Calculated properties

B<sub>10</sub>Ba<sub>2</sub>H<sub>2</sub>Na<sub>2</sub>O<sub>19</sub> [C2, No. 5], 600 K | r2SCAN | cubic forces at classical thermal displacements percent of harmonic 17 | four phonon percent of heat carrying phonons scattering 28 | tunnelling percent of conductivity 53
CsPtOsO6 [Imma] | r2SCAN | magnetisation 0.046 T | spin polarisation at Fermi level -22 %
CsAg5F8 [C2/m] | r2SCAN | field gradient Vzz (Cs) -7.89 ×10²¹ V/m² | field gradient's asymmetry (Cs) 0.28 | quadrupole coupling size (Cs) 0.654 MHz | highest NQR line (Cs) 0.139 MHz
Sr2OsO5 [Pnma] | r2SCAN | sizes of spin moments (with spin-orbit coupling, Os) 0.65 μB